Simulation summary

DFT (r2SCAN) predicts that Zn₆Pt₄ScY (Immm) has an Y–neighbour distance averaged over the 6 closest atoms of 3.031 Å.